Computed values

Formula & Symmetry & Functional & Result \\
\hline
NiCu3 & P-6m2 & r²SCAN & n(Ni 3d) per atom summed over filled states 8.9; occupied Ni 3d band centre relative to E$_{F}$ -1.68 eV; n(Cu 3d) per atom summed over filled states 9.8; occupied Cu 3d band centre relative to E$_{F}$ -3.04 eV \\
Sr8Bi4H2O & I4/mmm & r2SCAN+rVV10 & n(H 1s) per atom summed over filled states 1.7; hydrogen 1s band centre (filled states only, valence band top at zero) -3.87 eV \\
tetragonal Cs$_{2}$ThP$_{2}$O$_{8}$ & I4$_{1}$/amd, tetragonal & r²SCAN & n(P 3p) per atom summed over filled states 1.0; phosphorus 3p band centre (filled states only, valence band top at zero) -4.59 eV; n(O 2p) per atom summed over filled states 5.0; oxygen 2p band centre (filled states only, valence band top at zero) -2.30 eV \\
tetragonal Ga$_{2}$ZnCuBa & I$\bar{4}$m2, tetragonal & r²SCAN & n(Ga 4s) per atom summed over filled states 1.5; occupied Ga 4s band centre relative to E$_{F}$ -6.08 eV; n(Ga 4p) per atom summed over filled states 2.9; occupied Ga 4p band centre relative to E$_{F}$ -2.19 eV \\
Rh4Zn3Sn & P4/mmm & r²SCAN & n(Sn 5p) per atom summed over filled states 2.8; occupied Sn 5p band centre relative to E$_{F}$ -4.39 eV \\
monoclinic Al$_{3}$CsS$_{5}$ & P2$_{1}$/c, monoclinic & r2SCAN+rVV10 & n(Cs 5p) per atom summed over filled states 6.0; cesium 5p band centre (filled states only, valence band top at zero) -7.06 eV; n(Al 3p) per atom summed over filled states 1.6; n(S 3p) per atom summed over filled states 4.8; sulfur 3p band centre (filled states only, valence band top at zero) -2.01 eV \\
tetragonal Ir$_{3}$RuLa$_{2}$Si$_{4}$ & P$\bar{4}$m2, tetragonal & r²SCAN & n(Ir 5d) per atom summed over filled states 8.1; occupied Ir 5d band centre relative to E$_{F}$ -3.20 eV; n(Si 3p) per atom summed over filled states 2.7; occupied Si 3p band centre relative to E$_{F}$ -3.89 eV \\
antifluorite Ca$_{2}$Ge & - & r²SCAN & n(Ge 4s) per atom summed over filled states 1.7; germanium 4s band centre (filled states only, valence band top at zero) -6.91 eV; n(Ge 4p) per atom summed over filled states 4.6; germanium 4p band centre (filled states only, valence band top at zero) -0.56 eV \\
tetragonal Ag$_{2}$Cu & P4/nmm, tetragonal & r²SCAN & n(Cu 3d) per atom summed over filled states 9.8; occupied Cu 3d band centre relative to E$_{F}$ -2.78 eV; n(Ag 4d) per atom summed over filled states 9.9; occupied Ag 4d band centre relative to E$_{F}$ -4.87 eV \\
monoclinic Zn$_{2}$Fr$_{2}$Se$_{3}$ & C2/m, monoclinic & r2SCAN+rVV10 & n(Zn 3d) per atom summed over filled states 10; zinc 3d band centre (filled states only, valence band top at zero) -6.75 eV; n(Se 4p) per atom summed over filled states 5.3; selenium 4p band centre (filled states only, valence band top at zero) -2.10 eV \\
Y2Al2GeSi & Amm2 & r²SCAN & n(Ge 4p) per atom summed over filled states 3.0; occupied Ge 4p band centre relative to E$_{F}$ -2.96 eV; n(Si 3p) per atom summed over filled states 3.0; occupied Si 3p band centre relative to E$_{F}$ -2.97 eV \\
orthorhombic Mg$_{14}$SiBi & Amm2, orthorhombic & r²SCAN & n(Si 3p) per atom summed over filled states 3.7; occupied Si 3p band centre relative to E$_{F}$ -2.80 eV; n(Bi 6s) per atom summed over filled states 1.9; occupied Bi 6s band centre relative to E$_{F}$ -11.48 eV; n(Bi 6p) per atom summed over filled states 4.3; occupied Bi 6p band centre relative to E$_{F}$ -3.53 eV \\